compound  symmetry  case  theory  remark  result
Tl₂SrMnF₆  Pmmn  -  r²SCAN+U  -  calculated bandgap energy 2.77 eV
BaPtIn₃  P4/nmm  -  r2SCAN  -  C11 88.8 GPa; C12 28.1 GPa; C13 56.0 GPa; C33 85.1 GPa; C44 19.7 GPa; C66 14.0 GPa
Sr-åkermanite (Sr₂MgSi₂O₇)  P-42₁m  -  r2SCAN  -  EFG Vzz (Sr) -5.57 ×10²¹ V/m²; asymmetry parameter η of the Sr EFG tensor 0.00; absolute value of eQV_zz/h at the strontium nucleus 41.1 MHz; highest-frequency Sr NQR line 6.85 MHz; EFG Vzz (Mg) 1.38 ×10²¹ V/m²; asymmetry parameter η of the Mg EFG tensor 0.00
NiSb₂  Pnnm  -  r2SCAN  -  plasma frequency 4.82 eV; root-mean-square Fermi velocity 6.62 ×10⁵ m/s; ρλ 15.2 ×10⁻¹⁶ Ω m²; minimum plasma frequency 4.44 eV; maximum plasma frequency 5.32 eV; figure of merit ρλ along the optimal transport axis 13.1 ×10⁻¹⁶ Ω m²
CaCu₄P₂  P4₂/mnm  -  r2SCAN  -  reflectivity at 450 nm 45 %; reflectivity at 550 nm 48 %; reflectivity at 633 nm 45 %; reflectivity at 650 nm 45 %
Ca2MgRh4P3  P-4m2  -  r2SCAN  -  spectral extent of optical hyperbolicity 0.00 eV; average interband contribution to Im(ε) in the 800–2500 nm range 35
HfZr₂Si₂  P4/mbm  -  r2SCAN  -  crystallographic density Dx 7.50 g/cm3; decomposition energy (negative if stable) -9 meV atom⁻¹; cohesive energy of the solid 6.33 eV/atom; total DOS at the Fermi energy 0.72 per eV per atom
IrAu₂Zn₆  C2/m  -  r2SCAN  -  Zn–Zn nearest-neighbor distance 2.57 Å; shortest Ir–Zn distance 2.61 Å; shortest Au–Zn distance 2.66 Å
NbO(PO₄)  P4/n  -  r2SCAN  -  E above hull 0.0 meV atom⁻¹; cohesive energy of the solid 6.12 eV/atom; crystallographic density Dx 4.00 g/cm3
Hf3Al3C5  P63/mmc  -  r2SCAN  -  atomic volume 11.9 Å3/atom
Zn₂TiO₄  P4₃22  -  r2SCAN  signs depend on the cell's orientation  ionic Pockels coefficient r41 0.29 pm/V
K₂ZrSi₃O₉  P6₃/m  thulium on the potassium site, at the defect's most favorable μ limit  r²SCAN with HSE06 band edges  further charges may be stable  defect formation energy E^f for a mid-gap Fermi level 0.72 eV
Ag₂MgGeO₄  I-4  conduction-band electrons  r²SCAN + SOC  The undoped crystal's own electrons and holes change the coefficient by 10 μV/K or more up to 10¹⁸ per cm³ at 900 K, and the second set's often at heavier doping and lower temperature too. Those values hang on the gap, and on giving electrons and holes the same relaxation time. r2SCAN usually makes a gap too narrow. HSE06 gives these bands a gap of 1.93 eV  thermoelectric power at 300 K and a carrier density of 1e+18 cm⁻³ -344 μV K⁻¹; thermoelectric power at 300 K and a carrier density of 1e+19 cm⁻³ -160 μV K⁻¹; thermoelectric power at 300 K and a carrier density of 1e+20 cm⁻³ -46 μV K⁻¹
TbAlTeO₆  P312  -  r²SCAN shifted to the HSE06 gap  -  index of refraction at 589 nm for light polarized perpendicular to the c-axis 1.86; nc(589 nm) 1.83
Ba₃Pb₂Ge₂  Immm  -  PBEsol  -  atomic volume 34.8 Å3/atom
PdPtS₂  Pmmm  -  r2SCAN  -  electron effective mass m* 0.84 m₀